gadolinium actinium oxide (GdAcO3) (Pnma), Gd-155 Mossbauer data | r2SCAN meta-GGA | isomer shift against a source in SmPd3 (Gd) 0.45 mm/s | quadrupole coupling (Gd) 2.71 mm/s | field gradient Vzz (Gd) 6.17 ×10²¹ V/m² | field gradient's asymmetry (Gd) 0.60